First-principles data

Calculations on rhombohedral AlInN2 (No. 160) with PET-OMat-S (machine-learned potential) yield a unit cell volume (hexagonal axes, 12 atoms) of 159.0 Å³ and a volume per atom of 13.25 Å³.

With PET-OMat-S (machine-learned potential), we obtain for orthorhombic Ag2Ti (No. 65) a volume of the conventional unit cell (12 atoms) of 212.0 Å³.

With r2SCAN+U, we obtain for rhombohedral PtCaF6 (No. 148) a unit-cell volume (hexagonal axes) of 351.4 Å³ and a number of formula units Z of 3.

With PBEsol, we obtain for orthorhombic SnAgIn2Au (No. 38) a cell volume V of 432.2 Å³ and a number of atoms in the cell of 20.

Calculations on monoclinic SnCd4Ge3As8 (No. 5) with PET-MAD-S 1.6 (machine-learned potential) yield a unit cell volume of 833.0 Å³, a number of atoms in the cell of 32 and a volume per atom of 26.03 Å³.

Calculations on tetragonal LaCaH5 (No. 109) with r2SCAN yield a volume of the conventional unit cell of 333.2 Å³ and a number of formula units Z of 4.

With PET-OMat-S (machine-learned potential), we obtain for tetragonal PdRh2Ir4Cr (No. 115) a cell volume (8 atoms) of 112.7 Å³.

With PBEsol, we obtain for monoclinic Ni3W (No. 11) a cell volume V (16 atoms) of 183.9 Å³.